Simulation summary

formula, space group, case, functional, remark, result
CuAlTeS, Cc, "Si on Al's site, in the growth that favours it most", r²SCAN with HSE06 band edges, -, ΔE_f(q = +1) with the Fermi energy at the VBM 0.00 eV; ΔE_f(q = 0) with the Fermi energy at the VBM 1.57 eV; ΔE_f(q = -1) with the Fermi energy at the VBM 3.14 eV; ΔE_f(q = -2) with the Fermi energy at the VBM 5.73 eV; ΔE_f(q = -3) with the Fermi energy at the VBM 8.35 eV
Cu2MgSiTe4, I-42m, "P on Si's site, in the growth that favours it most", r²SCAN+rVV10 with HSE06 band edges, -, ΔE_f(q = +1) with the Fermi energy at the VBM 1.17 eV; ΔE_f(q = 0) with the Fermi energy at the VBM 1.83 eV; ΔE_f(q = -1) with the Fermi energy at the VBM 2.94 eV
BaSrZn2O2Se2, P3m1, "La on Sr's site, in the growth that favours it most", r²SCAN with HSE06 band edges, -, ΔE_f(q = +1) with the Fermi energy at the VBM -2.11 eV; ΔE_f(q = 0) with the Fermi energy at the VBM 1.00 eV
Sr2BN2F, "Pnma, no. 62", "Be_B defect, at the chemical potential limit most favorable to the defect", r²SCAN with HSE06 band edges, -, ΔE_f(q = 0) with the Fermi energy at the VBM 2.04 eV; ΔE_f(q = -1) with the Fermi energy at the VBM 3.06 eV
M'-YTaO4, "P2/c, no. 13", "Ta_Y defect, at the chemical potential limit most favorable to the defect", r²SCAN with HSE06 band edges, -, ΔE_f(q = -4) with the Fermi energy at the VBM 23.50 eV
minrecordite (CaZn(CO3)2), -, "La_Ca defect, at the chemical potential limit most favorable to the defect", r²SCAN with HSE06 band edges, -, ΔE_f(q = +1) with the Fermi energy at the VBM -2.30 eV; ΔE_f(q = 0) with the Fermi energy at the VBM 2.90 eV; ΔE_f(q = -1) with the Fermi energy at the VBM 7.81 eV
BaZrF6, Cmme, "Er on Ba's site, in the growth that favours it most", r²SCAN with HSE06 band edges, further charges may be stable, ΔE_f(q = +1) with the Fermi energy at the VBM -5.31 eV; ΔE_f(q = 0) with the Fermi energy at the VBM 1.28 eV
Pb2NbO2(SeO3)2Cl, "P21, no. 4", "O_Cl defect, at the chemical potential limit most favorable to the defect", r²SCAN with HSE06 band edges, further charges may be stable, ΔE_f(q = +1) with the Fermi energy at the VBM 1.02 eV; ΔE_f(q = 0) with the Fermi energy at the VBM 1.71 eV; ΔE_f(q = -1) with the Fermi energy at the VBM 3.14 eV
magnesite (MgCO3), -, "F_O defect, at the chemical potential limit most favorable to the defect", r²SCAN with HSE06 band edges, -, ΔE_f(q = +1) with the Fermi energy at the VBM -1.06 eV; ΔE_f(q = 0) with the Fermi energy at the VBM 2.94 eV; ΔE_f(q = -1) with the Fermi energy at the VBM 8.11 eV
Ba2ZrS4, "I4/mmm, no. 139", "Al_Zr defect, at the chemical potential limit most favorable to the defect", r²SCAN+rVV10 with HSE06 band edges, "The perfect crystal gains by a distortion that a defect or a carrier set off in another calculation, so it is probably unstable at 0 K, and these numbers are for the undistorted form", ΔE_f(q = +3) with the Fermi energy at the VBM 1.68 eV; ΔE_f(q = +2) with the Fermi energy at the VBM 1.24 eV; ΔE_f(q = 0) with the Fermi energy at the VBM 1.43 eV; ΔE_f(q = -1) with the Fermi energy at the VBM 1.86 eV
tetragonal Sr2MgMoO6, -, "Mn_Mg defect, at the chemical potential limit most favorable to the defect", r²SCAN with HSE06 band edges, -, ΔE_f(q = +5) with the Fermi energy at the VBM -8.08 eV; ΔE_f(q = +4) with the Fermi energy at the VBM -7.60 eV; ΔE_f(q = +3) with the Fermi energy at the VBM -6.82 eV; ΔE_f(q = +2) with the Fermi energy at the VBM -5.94 eV; ΔE_f(q = +1) with the Fermi energy at the VBM -3.02 eV; ΔE_f(q = 0) with the Fermi energy at the VBM -0.03 eV
Bi3SbO7, "P-1, no. 2", "V_Sb defect, 1b lattice site, (x, y, z) = (0, 0, 0.5), growth limit where this defect forms most easily", r²SCAN with HSE06 band edges, -, ΔE_f(q = +3) with the Fermi energy at the VBM 4.05 eV; ΔE_f(q = +2) with the Fermi energy at the VBM 4.74 eV; ΔE_f(q = -1) with the Fermi energy at the VBM 7.29 eV; ΔE_f(q = -5) with the Fermi energy at the VBM 11.82 eV